Q: What does DFT (r2SCAN) give for 189Os Mössbauer spectroscopy of orthorhombic perovskite CaOsO3?
A: The δ(Os) relative to the ¹⁸⁹Ir source is 1.14 mm/s.

Q: What does DFT (r2SCAN) give for the 189Os Mössbauer spectrum of SrOs2P2 in I4/mmm?
A: The δ(Os) relative to the ¹⁸⁹Ir source is 0.70 mm/s.

Task: estimate the DFT (r2SCAN) result for the 189Os Mössbauer spectrum of Eu3Os2O10 in C2/m.
Answer: δ(Os) relative to the ¹⁸⁹Ir source -1.20 mm/s

Q: What does DFT (r2SCAN) give for 189Os Mössbauer spectroscopy of Cs2OsF6 (cesium hexafluoroosmate(IV)) in P-3m1?
A: The δ(Os) relative to the ¹⁸⁹Ir source is 1.47 mm/s.